{"compound": "tetragonal SrLaRhO4", "space_group": "No. 107", "method": "r²SCAN", "ε2 at 0.5 eV excluding the intraband (Drude) term": 0.04, "ε2 at 0.75 eV excluding the intraband (Drude) term": 0.00, "ε2 at 1 eV excluding the intraband (Drude) term": 0.01, "ε2 at 1.25 eV excluding the intraband (Drude) term": 0.30, "ε2 at 1.5 eV excluding the intraband (Drude) term": 0.89, "ε2 at 2 eV excluding the intraband (Drude) term": 2.6}
{"compound": "hexagonal LaNi2Au3", "space_group": "No. 191", "method": "r²SCAN", "ε2 at 3 eV excluding the intraband (Drude) term": 11, "ε2 at 5 eV excluding the intraband (Drude) term": 5.1}